First-principles data

Formula  Space group  Case  Functional  Remark  Result
SrAg2GeSe4  I222  electrons  r2SCAN + spin-orbit coupling  The undoped crystal's own electrons and holes change the coefficient by 10 μV/K or more up to 10¹⁹ per cm³ at 600 K and up to 10¹⁹ at 900 K, and the second set's often at heavier doping and lower temperature too. Those values hang on the gap, and on giving electrons and holes the same relaxation time. r2SCAN usually makes a gap too narrow. HSE06 gives these bands a gap of 0.73 eV  Seebeck coefficient α for a doping density of 1e+18/cm³ at 600 K -113 μV K⁻¹; Seebeck coefficient α for a doping density of 1e+19/cm³ at 600 K -295 μV K⁻¹; Seebeck coefficient α for a doping density of 1e+20/cm³ at 600 K -144 μV K⁻¹; Seebeck coefficient α for a doping density of 1e+21/cm³ at 600 K -75 μV K⁻¹
cesium nickel sulfide Cs₂Ni₃S₄  P6₃/mmc  Pm dopant on a Ni site  r2SCAN+rVV10 with HSE06 band edges  -  zero-phonon transition energy for hole capture by the q = 0 defect 1.40 eV; Franck–Condon shift for hole capture at charge 0 0.36 eV; average phonon energy for hole capture in charge state 0 28 meV; Huang–Rhys factor (lower bound) for hole capture in the 0 charge state 12.7; peak photon energy emitted if hole capture by the 0 charge state is radiative 1.05 eV
BaZnCu2P2  P-3m1  -  HSE  -  lowest zone-center optical phonon frequency (negative if imaginary) 54.88 1/cm
Y₈Si₃Te₃S  R3̄m  -  r2SCAN+rVV10  -  elastic stiffness C11 122 GPa; elastic stiffness C12 32.7 GPa; elastic stiffness C13 44.5 GPa; elastic stiffness C33 99.6 GPa; elastic stiffness C44 54.9 GPa; elastic stiffness C14 -19.2 GPa
Ta-Cr-Mn compound Ta₄Cr₃Mn  P4/mmm  -  r²SCAN  metallic, and in good metals electrons carry most of the heat  Pugh's ratio B/G 2.24; longitudinal wave velocity 5.13 km s⁻¹; sound velocity vT (shear mode) 2.71 km s⁻¹; average sound velocity 3.03 km s⁻¹; θD 369 K; κph,min 0.98 W/(m·K)
tungsten iron boride W₂FeB₂  P4/mbm  -  r²SCAN  metallic, and in good metals electrons carry most of the heat  Pugh's ratio B/G 1.60; longitudinal wave velocity 6.44 km s⁻¹; sound velocity vT (shear mode) 3.75 km s⁻¹; average sound velocity 4.16 km s⁻¹; θD 566 K; κph,min 1.6 W/(m·K)
V2Se9  C2/c  at 300 K  r2SCAN+rVV10  -  median phonon MFP for thermal transport 20 nm; median speed of heat-carrying phonons 1.6 km s⁻¹; median relaxation time of heat-carrying phonons 12 ps
chromium nickel germanide Cr₂Ni₉Ge  P4/mmm  -  r²SCAN  -  modulus of rigidity 94.8 GPa; elastic modulus 245 GPa; Poisson's ratio ν 0.29; ρ_calc 8.88 g cm⁻³; bulk modulus 199 GPa; elastic anisotropy (universal index) 1.2
SnGeS₂  P2₁/m  -  r2SCAN+rVV10  -  hole mass along the b-axis 0.41 m_0; mh* along [101] 0.76 m_0; mh* (22° from a) 1.1 m_0
neodymium samarium protactinium oxide Nd₂SmPa₃O₁₂  Imma  -  HSE  4f levels left out  calculated Eg 4.41 eV
LiSiBO₄ (011̄2)  R3  -  r²SCAN  -  γ_surf 1.27 J m⁻²
Ca₂GaGeN  P2₁/m  -  r²SCAN  -  elastic stiffness C11 131 GPa; elastic stiffness C12 35.5 GPa; elastic stiffness C13 35.1 GPa; elastic stiffness C22 167 GPa; elastic stiffness C23 19.0 GPa; elastic stiffness C33 97.1 GPa
Ca-Zn-Ga-Sn compound Ca₂Zn₄Ga₃Sn  P4̄m2  -  r²SCAN  -  volume-specific absorption cross-section σ_abs/V of a small sphere in H₂O (400–700 nm) 12 μm²/μm³; volume-specific absorption cross-section σ_abs/V of a small sphere in H₂O (700–1350 nm) 6.3 μm²/μm³
Hf-Zr-Zn compound HfZr₄Zn₅  P4/mmm  (0 0 1) facet, terminated by Zr over Zn, Zr, Zn, Zr, Zn and Hf and, on the other side, terminated by Zn over Zr, Zn and Hf  r²SCAN  -  average surface energy 2.03 J m⁻²; azimuthally averaged mean surface stress (tensile > 0) 2.8 N/m
Ti-Co-Pt compound Ti₂Co₂Pt  P4/mbm  -  r2SCAN + spin-orbit coupling  -  orbital magnetic moment of cobalt with spins along the a axis 0.035 μ_B
BaCaMnS3  Cmcm  -  r2SCAN + spin-orbit coupling  -  magnetocrystalline anisotropy K 0.061 MJ/m³; magnetic anisotropy energy (MAE) 0.056 meV per magnetic atom
La-Pd-Cu-In compound La₂Pd₅Cu₂In  P4/mbm  -  r²SCAN  -  ε′(633 nm) -0.77; imaginary permittivity ε″ at 633 nm 23
Co-Pt-Ga compound Co₃Pt₂Ga₈  Cmmm  -  r²SCAN  -  modulus of rigidity 54.7 GPa; elastic modulus 145 GPa; Poisson's ratio ν 0.33; ρ_calc 9.65 g cm⁻³; bulk modulus 141 GPa
LaSc₃(BO₃)₄  C2/c  -  r²SCAN  -  Bader volume averaged over La sites 18.4 Å^3; Bader volume averaged over Sc sites 8.4 Å^3; Bader volume averaged over B sites 1.5 Å^3; Bader volume averaged over O sites 14.4 Å^3
Cu2ZnSiTe2Se2  C2  -  r²SCAN  -  me* 0.14 m_0
ZrCo4Au  F-43m  -  r²SCAN  -  DOS at the Fermi level 1.01 per eV per atom
yttrium ruthenium rhodium silicide Y₂RuRh₃Si₄  P4̄m2  -  r²SCAN  -  Bader volume averaged over Y sites 14.7 Å^3; Bader volume averaged over Ru sites 19.3 Å^3; Bader volume averaged over Rh sites 19.3 Å^3; Bader volume averaged over Si sites 14.3 Å^3
Sr3AlO4F  I4/mcm  -  r²SCAN  -  εs 17.1
amorphous Al2O3  -  Pb on Al's site, mean over sites, Fermi level at the valence band's top, against fcc Pb and fcc Al  r²SCAN  the same calculation in HSE06 failed its lab check; a learned potential made the glass  formation energy of the defect with charge +1 5.84 eV; formation energy of the defect with charge 0 7.13 eV; formation energy of the defect with charge -1 8.22 eV
AgGaP₂Se₄S₂  C2  -  rVV10  -  E_f -0.24 eV/atom
Ca(AsF3)(AsF6)2  P212121  -  HSE  -  calculated Eg 7.20 eV
zirconium rhodium phosphide ZrRhP  Pnma  mobile electrons  HSE06 + spin-orbit coupling  -  Seebeck coefficient α for a doping density of 1e+18/cm³ at 900 K -16 μV K⁻¹; Seebeck coefficient α for a doping density of 1e+19/cm³ at 900 K -18 μV K⁻¹; Seebeck coefficient α for a doping density of 1e+20/cm³ at 900 K -33 μV K⁻¹; Seebeck coefficient α for a doping density of 1e+21/cm³ at 900 K -51 μV K⁻¹
lanthanum cobalt oxide LaCo₃O₆  C2/m  -  r2SCAN+U  -  position of the strongest infrared absorption band 576 1/cm; IIR of the strongest band 1635 km/mol; sum of IR intensities 5813 km/mol; highest infrared-active longitudinal optical mode frequency 700 1/cm
barium strontium bismuth oxide BaSr₃Bi₂O  I4mm  (1 1 0) facet, terminated by half a layer of Sr over BaSrBi₂O  r2SCAN+rVV10  -  mean tensile surface stress (τ11 + τ22)/2 0.3 N/m
tungsten nickel aluminum germanide W₂Ni₄Al₃Ge₃  I4/mmm  -  GGA-PBEsol  -  lowest zone-center optical phonon frequency (negative if imaginary) -92.60 1/cm
rubidium thallium beryllium fluoride RbTlBeF₄  P2₁/m  -  r²SCAN  -  energy above the convex hull 24 meV/atom; cohesive energy (E_coh) 4.40 eV/atom; ρ_calc 4.94 g cm⁻³; formation enthalpy with spin-orbit coupling -2.923 eV/atom
Co₂Ti₃V(PO₄)₆  P1  -  r2SCAN+U shifted to the HSE06 gap  -  calculated energy difference ΔE (absorption onset minus band gap) 0.00 eV; direct absorption onset at α = 10 μm⁻¹ 1.48 eV; direct contribution to the absorption coefficient at 589 nm 0.69 per μm; ideal PCE at 0.5 μm absorber thickness (direct transitions only) 23.3 %